Task: estimate the LAK result for a titanium-on-scandium substitution (TiSc) (next to 3 As, 3 Ga and 2 Sc) in hexagonal Ga3Sc10As3 in P-62m, #189 (10% Ti substitution) (remark: doubtful: the average over energy may be far from the value at the Fermi level itself, and can even change the other way).
Answer: density of states within about 0.4 eV of the Fermi level 0.653 states/eV per atom